Calculated properties

## BaY2O2 (I4/mmm)
r2SCAN+rVV10 results
field gradient's asymmetry (O): 0.00

## AsPS3 (Ima2)
r2SCAN+rVV10 results
nearest neighbours (P–S): 1.93 Å
nearest neighbours (As–S): 2.30 Å

## PbSe2Sn2Te (P3m1)
SCAN+rVV10 results
hole mass (harmonic mean over directions): 0.161 m_e

## Cs2I6InTi (C2/m)
r2SCAN+U+rVV10 results
net moment: 0.00 μB per atom

## Se5Ta2 (C2/c)
r2SCAN meta-GGA results
volume: 24.8 Å³ per atom

## ZnSe (110)/LaScO3 (001) heterojunction, lattice match 2
r2SCAN+rVV10 with HSE06 band edges results
valence offset (film less substrate): 1.62 eV
conduction offset (film less substrate): -1.88 eV

## C2LaNi (Amm2)
r2SCAN meta-GGA results
unscreened plasma energy of free electrons: 3.13 eV
least unscreened plasma energy over polarisations: 2.56 eV
lowest plasmon: 13.67 eV
interband onset: 0.49 eV
sunlight absorbed by an opaque piece: 59 %
daylight through a 10 nm film: 38 %

## Y7AuSe5 (Cmcm)
r2SCAN+rVV10 results
energy of formation: -1.73 eV per atom